| Crystal | Symmetry | Case | Theory | Remark | Result | expt. |
|---|---|---|---|---|---|---|
| ScTa₃S₆ | R32 | temperature: 300 | r²SCAN | - | lattice thermal conductivity along the most conductive direction at 300 K (BTE, r2SCAN) 33.93 W m-1 K-1; isotropic average of the lattice thermal conductivity tensor at 300 K without isotopic disorder (phonon Boltzmann equation, r2SCAN meta-GGA) 26.66 W m-1 K-1; fractional four-phonon contribution to the inverse lifetime of heat-carrying phonons at 300 K from Boltzmann transport theory at the r2SCAN level 3.0 %; cutoff MFP giving half of the total lattice thermal conductivity at 300 K by the BTE with the r2SCAN meta-GGA 143.6 nm; a-axis lattice thermal conductivity at 300 K (r2SCAN, phonon BTE) 33.93 W m-1 K-1; κph(300 K) parallel to b from the Peierls–Boltzmann equation at the r²SCAN level 33.93 W m-1 K-1 | - |
| Gd₂Pd₂Cd(1 1 0) surface | P4/mbm | - | r²SCAN | - | surface energy 1.26 J/m² | - |
| Fm-3m Rh(100) on Fm-3m LaSe(100) | - | - | r2SCAN+rVV10 | - | W_sep 3.01 J/m²; shortest nearest-neighbor distance across the interface 2.56 Å; work function difference (film minus the substrate) 2.92 eV | - |
| tellurium disulfide (TeS₂) | C2 | - | r2SCAN+rVV10 | - | average partial charge on tellurium by Bader partitioning 0.60 e; average partial charge on sulfur by Bader partitioning -0.30 e | - |
| CoPd₂Se₆ | C2/m | - | r2SCAN+rVV10 | - | reflectivity for light of wavelength 450 nm 55 %; reflectivity for light of wavelength 550 nm 54 %; reflectivity for light of wavelength 633 nm 51 %; reflectivity for light of wavelength 650 nm 51 % | - |
| K₃NdTb₂S₆ | C2/m | - | r2SCAN+rVV10 shifted to the HSE06 gap | - | refractive index along c* at a wavelength of 589 nm 2.18; refractive index along the b axis at 589 nm 2.32; na(589 nm) 2.32 | - |
| USe₂I₂ | P-1 | - | HSE06 | - | calculated E_gap 2.16 eV | - |
| LiAgIn₂S₄ | I-4 | - | WC | - | ΔEf -0.69 eV/atom | - |
| Sr₃Fe₂SnO₉ | P-3m1 | - | MACE-MPA-0 (machine-learned potential) | - | V/N 12.7 A^3/atom | - |
| Al₇BN₈ | Cm | 300 K | r²SCAN | - | κph 51 W m-1 K-1; phonon thermal conductivity of the isotopically pure crystal 51 W m-1 K-1; lattice thermal conductivity at a crystallite size of 100 nm 23 W m-1 K-1; lattice contribution to the thermal diffusivity 21 mm²/s; volumetric heat capacity at constant volume 2.47 MJ/(m³ K); anharmonic phonon line width in % of frequency (heat-capacity-weighted average) 0.58 | - |
| Zn₂VWO₆ | P2₁/c | - | r2SCAN+U | - | C44 68.6 GPa; C55 78.2 GPa; C66 106 GPa; C15 13.3 GPa; C25 1.4 GPa; C35 -4.2 GPa | - |
| NbVN₂ | Fdd2 | - | PET-OMat-S (machine-learned potential) | - | compression modulus 322 GPa | - |
| Lu₈Te | P-62m | - | r²SCAN | - | calculated Eg^SOC 0.00 eV | - |
| MnIr₂Al₈ | Immm | - | r²SCAN | - | average manganese spin moment with its induced spin polarisation included 2.01 μ_B | - |
| MoS2 | P-6m2 | holes | r2SCAN with spin–orbit coupling | - | peak τ-scaled power factor σS²/τ at 600 K under the constraint abs(S) ≥ 100 μV K⁻¹ 13 ×10¹⁰ W/(m K² s) | - |
| Pb3MnCl8 | C222 | - | r2SCAN+U+rVV10 shifted to the HSE06 gap | - | na(589 nm) 2.02; refractive index along the b axis at 589 nm 1.99; refractive index for 589 nm light polarised parallel to the c-axis 2.09 | - |
| Y₂Ir₇ | R-3m | - | r²SCAN | - | spectral width of the hyperbolic regime 0.00 eV; mean interband ε″ (800–2500 nm) 65 | - |
| Hf3Rh5 | Cmmm | - | r²SCAN | - | CIELAB lightness L* 76; a* 1; yellowness (b*) 3; metric chroma C*ab 3 | - |
| cobalt monosulfide (CoS) | R3m | - | r²SCAN | - | magnetization M 0.00 Bohr magnetons per atom | - |
| InGaS2 | R3m | +0.5% uniaxial strain along [0001] | LDA | - | V/N 22.8 A^3/atom | - |
| HgAl₂Cl₈ | C2/c | - | r2SCAN+rVV10 | - | ΔEf -1.55 eV/atom | - |
| NiCuZn₂Se₄ | I-42m | - | PET-OMat-S (machine-learned potential) | without LO-TO splitting | highest phonon wavenumber at q = 0 (without LO–TO splitting) 237 cm⁻¹ | - |
| TiAl₃N₄(1 0 0) surface | I4/mmm | thickness t = 6.2 Å | PBEsol | - | surface energy 1.54 J/m² | - |
| Mo₂Al | P-3m1 | - | r²SCAN | - | unscreened plasma energy of the conduction electrons 5.99 eV; minimum Drude plasma frequency over polarization directions 5.33 eV; lowest volume plasmon energy Ep 21.46 eV; absorptance averaged over the solar spectrum in the opaque limit 42 %; visible transmittance T_vis at a film thickness of 10 nm 15 %; spectral width of the hyperbolic regime 0.00 eV | - |
| germanium monosulfide (GeS) | Imma | - | HSE06+D3 | - | a 3.418 Å; lattice parameter b 4.140 Å; c lattice constant 15.19 Å; volumetric mass density 3.236 g/cm^3; average nearest-neighbor distance 2.230 Å; mean interatomic distance between germanium and its 4 nearest neighbouring atoms 2.354 Å | GeS (amorphous): density = 3.31 g/cm³ |
| NiPt4Al | Cmmm | - | r²SCAN | - | nickel 3d occupation number per atom 8.7; mean energy of the filled nickel 3d states measured from the Fermi level -2.16 eV; platinum 5d occupation number per atom 9.0; mean energy of the filled platinum 5d states measured from the Fermi level -3.53 eV; aluminum 3p occupation number per atom 2.2; mean energy of the filled aluminum 3p states measured from the Fermi level -4.95 eV | - |
| LiCoFeO4 | Imma | - | r2SCAN+U | - | average partial charge on lithium by Bader partitioning 0.90 e; average partial charge on cobalt by Bader partitioning 1.50 e; average partial charge on iron by Bader partitioning 1.83 e; average partial charge on oxygen by Bader partitioning -1.06 e | - |
| CaCuF6 | R-3m | - | r²SCAN | - | Vzz(Ca) -1.36 ×10²¹ V/m²; η of the EFG at Ca 0.00; Ca quadrupolar coupling magnitude 1.35 MHz; highest nuclear quadrupole resonance frequency of calcium 0.288 MHz; Vzz(Cu) 0.25 ×10²¹ V/m²; η of the EFG at Cu 0.00 | - |
| ScHfNi₂ | Fm-3m | - | r²SCAN | - | average partial charge on scandium by Bader partitioning 1.52 e; average partial charge on hafnium by Bader partitioning 1.38 e; average partial charge on nickel by Bader partitioning -1.45 e | - |
| Na₂ScInI₆ | R3 | - | r²SCAN | - | lowest optical-branch frequency at the BZ center (negative for an imaginary mode) 32.89 cm⁻¹; direction-averaged optical dielectric constant 4.476; n_avg (long-wavelength limit, mean over directions) 2.116 | - |
| Mn₂Fe₃ | P4/mmm | - | r²SCAN | - | μ_0M_s 0.47 T; spin polarization at the Fermi level -38 % | - |
| hexagonal sodium bismuthide | P6₃/mmc | free carriers (electrons) | HSE06 with spin–orbit coupling | - | S at carrier concentration 1e+19 cm⁻³ and T = 300 K -60 μV/K | - |